Simulation summary

Formula; Symmetry; Case; Method; Remark; Result; measured
trigonal hafnium titanium carbide HfTi2C3; P3m1, no. 156; -; PBEsol; -; "Voigt–Reuss–Hill shear modulus 27.62 GPa; E_VRH 78.54 GPa; single-crystal elastic constant C11 227.2 GPa; single-crystal elastic constant C12 147.5 GPa; single-crystal elastic constant C13 130.7 GPa"; -
cubic calcium yttrium oxide CaY2O4; Fd-3m, no. 227; at 300 K; r2SCAN; -; "frequency ω at which the normalized cumulative κL reaches 50% 60 cm^-1; frequency ω at which the normalized cumulative κL reaches 90% 146 cm^-1"; -
monoclinic calcium cobalt fluoride CaCoF5; C2/m, no. 12; -; r2SCAN+U; -; "mean Bader charge on calcium atoms 1.72 e; mean Bader charge on cobalt atoms 2.03 e; mean Bader charge on fluorine atoms -0.75 e"; -
tetragonal ordered Hf0.5Ti2.5Sn2; P4/m, no. 83; -; LDA; doubtful: it includes the strain energy of another functional's geometry; formation enthalpy -0.32 eV atom⁻¹; -
trigonal Fe-Co-Al compound FeCo3Al2; P-3m1, no. 164; -; r2SCAN, with independent particles; -; "193 nm k value of the film 1.91; film refractive index at 193 nm 2.04; thickness needed to block 193 nm light to OD 3 55 nm"; -
cubic scandium iridium antimonide ScIrSb; F-43m, no. 216; -; r2SCAN; -; calculated band gap 0.00 eV; -
gamma-MnO2; C2/m, no. 12; -; r2SCAN+U and HSE06; -; εs 16.5; MnO2 (pyrolusite, P42/mnm): static permittivity 12.8 (at 1 MHz)
orthorhombic Li3SbS3; Pna2_1, no. 33; -; r2SCAN; -; "max. thickness-shear k² 1.5 %; maximum effective transverse piezoelectric coefficient e31,f 0.25 C m⁻²; highest figure of merit for piezoelectric energy harvesting 0.42 GPa"; -